DFT results

D019 MgCd3 (P63/mmc) by PET-OMat-S (machine-learned potential) -> unit cell volume 176.2 Å³, number of formula units Z 2
LiYPdGe (F-43m) by r2SCAN meta-GGA -> unit cell volume (16 atoms) 273.6 Å³
Hf1 Nb2 S8 Ta1 (C2/m) by rVV10 -> unit cell volume (24 atoms) 492.8 Å³, volume per atom 20.53 Å³
Ge3 Si3 Sn2 (R3m) by PET-OMAD-S (machine-learned potential) -> unit cell volume (hexagonal axes) 584.9 Å³, number of formula units Z 3
ordered InSe0.5S0.5 (P3m1) by r2SCAN+D3(BJ)-ATM -> unit cell volume 224.9 Å³, number of atoms in the cell 8
Ag3AsS4 (I-42m) by PET-OMat-S+D3(BJ) (machine-learned potential) -> unit cell volume 355.1 Å³, number of atoms in the cell 16, volume per atom 22.20 Å³
Ni2Ta9S6 (P-62m) by r2SCAN meta-GGA -> unit cell volume 301.8 Å³, number of formula units Z 1
Be1 Cd1 O4 Sn1 (P-42_1m) by DFT (PBEsol) -> unit cell volume (Z = 2) 176.0 Å³
Al3 Au2 In1 (Fmm2) by DFT (PBEsol) -> unit cell volume 437.7 Å³, number of formula units Z 4, volume per atom 18.24 Å³
LiSbO2 (P4mm) by rev-vdW-DF2 -> unit cell volume 58.45 Å³, number of atoms in the cell 4, volume per atom 14.61 Å³
aluminum selenide (Imm2) by r2SCAN meta-GGA -> unit cell volume 253.1 Å³, number of atoms in the cell 10
Ca4 Sb1 Te3 (Pm-3m) by r2SCAN+rVV10 -> unit cell volume 255.7 Å³, number of formula units Z 1, volume per atom 31.96 Å³
Br4 Cs2 In1 Na1 (P2/m) by r2SCAN meta-GGA -> unit cell volume 316.3 Å³, number of formula units Z 1
Cu1 K2 Se4 V1 (Fddd) by r2SCAN meta-GGA -> unit cell volume (Z = 8) 1785 Å³, volume per atom 27.89 Å³
MgZnIn2 (R-3m) by HSE06 hybrid DFT -> unit cell volume (hexagonal axes) 267.5 Å³, number of formula units Z 3
BaAl2S4 (I-4) by r2SCAN+rVV10 -> unit cell volume (14 atoms) 363.0 Å³, volume per atom 25.93 Å³